DFT results

Mg3Se4Zn (Cmmm) / r²SCAN+rVV10 / volume of the unit cell: 317.6 Å³ / number of formula units Z: 2 / volume per atom: 19.85 Å³
CrF6Mn (R-3) / r2SCAN / volume of the unit cell (hexagonal axes): 285.9 Å³ / number of formula units Z: 3
wurtzite CdS (P63mc) / MS2 / volume of the unit cell: 101.7 Å³ / number of atoms in the cell: 4 / volume per atom: 25.42 Å³
AsIn3NP (P3m1) / PET-OMAD-S (machine-learned potential) / volume of the unit cell: 136.5 Å³ / number of atoms in the cell: 6
2H-molybdenum diselenide (P6_3/mmc) / r²SCAN+D4 / volume of the unit cell (6 atoms): 126.3 Å³ / volume per atom: 21.05 Å³
BiLiO4Si (Pnma) / r2SCAN / volume of the unit cell (28 atoms): 348.9 Å³ / volume per atom: 12.46 Å³
CdMgZnSSe2 (Cc) / r2SCAN / volume of the unit cell: 592.1 Å³ / number of atoms in the cell: 24
Al4CuIr2Mo (P4mm) / PBEsol / volume of the unit cell (8 atoms): 109.0 Å³
HfMnRu2Sc2 (I4/mmm) / PBEsol / volume of the unit cell: 386.6 Å³ / number of formula units Z: 4
Mg4Pd5Sb4 (R3m) / r2SCAN / volume of the unit cell (hexagonal axes): 767.1 Å³ / number of formula units Z: 3 / volume per atom: 19.67 Å³
LuCd2NbO6 (R-3) / HSE06 / volume of the unit cell (hexagonal axes): 791.4 Å³ / number of formula units Z: 6
Ge2Si3C5 (Imm2) / r²SCAN+rVV10 / volume of the unit cell: 245.8 Å³ / number of formula units Z: 2